CaCeCuSe3 (space group Cmcm, #63) | HSE06 | calculated energy gap 1.94 eV
BaPd6Ga12 (space group R-3m) | r2SCAN | volume per atom 17.5 Å^3/atom
Sc30C40Cl (space group C2, #5), no spin | r2SCAN | formation energy per atom -0.47 eV per atom
ZnP (space group Pbca, #61), negative charge carriers (e⁻) | HSE06 with spin–orbit coupling | S at carrier concentration 1e+18 cm⁻³ and T = 600 K -621 uV/K | S at carrier concentration 1e+19 cm⁻³ and T = 600 K -423 uV/K | S at carrier concentration 1e+20 cm⁻³ and T = 600 K -231 uV/K | S at carrier concentration 1e+21 cm⁻³ and T = 600 K -79 uV/K
Hf3Ni4Bi4 (space group I-42m, #121) | HSE06 | calculated minimum vertical gap between the valence and conduction bands 1.15 eV | calculated band gap in the presence of spin-orbit coupling 0.56 eV | calculated Eg^dir (with SOC) 1.05 eV
La2NSeF (space group C2/m) | r2SCAN | ∂Eg/∂p 27.2 meV/GPa | calculated band gap volume deformation potential -1.63 eV | incompressibility K 59.8 GPa
Cu2CdO4 (space group I41/a, #88) | r2SCAN | calculated energy gap 0.60 eV
Rb2W2O7 (space group P21/c, #14) | r2SCAN | minimum W–O interatomic distance 1.77 Å | minimum Rb–O interatomic distance 2.79 Å
CsLuY2Zr2N6 (space group P-3m1, #164) | PBEsol | calculated minimum vertical gap between the valence and conduction bands 1.09 eV
Hf3MoZn2 (space group Cmmm, #65) | r2SCAN | compression modulus 130 GPa
C (space group Fd-3m, #227) | r2SCAN | per-axis rms displacement of C atoms from equilibrium at 298 K 0.042 Å
BSe (space group Fmm2, #42) | HSEsol | calculated energy gap 2.64 eV
Li4AlRh3O8 (space group R-3m, #166) | HSE06 | calculated energy gap 3.36 eV
Sr2NiPt4Si3 (space group P-4m2) | r2SCAN | Bader partial charge averaged over Sr sites 1.41 e | Bader partial charge averaged over Ni sites 0.15 e | Bader partial charge averaged over Pt sites -1.34 e | Bader partial charge averaged over Si sites 0.80 e
MgHfV2O6 (space group P1, #1) | r²SCAN+U | density of states effective mass for electrons 16 m0 | electron effective density of states (Nc) at room temperature 1.7e+21 per cm³ | CB1–CB2 separation within the CBM spin channel 0.19 eV | hole eff. mass 16 m0 | mdh* 20 m0 | Nv at room temperature 2.2e+21 per cm³
TiNi2Ir (space group P4/mmm, #123) | r2SCAN | 3d-projected electron count per Ti site in the occupied bands 2.9 | mean energy of the filled titanium 3d states measured from the Fermi level -2.90 eV | 3d-projected electron count per Ni site in the occupied bands 8.8 | mean energy of the filled nickel 3d states measured from the Fermi level -2.17 eV | 5d-projected electron count per Ir site in the occupied bands 8.1 | mean energy of the filled iridium 5d states measured from the Fermi level -3.42 eV